Calculated properties

r2SCAN0 run on half-Heusler titanium cobalt antimonide finished: unit-cell volume (12 atoms) = 209.9 Å³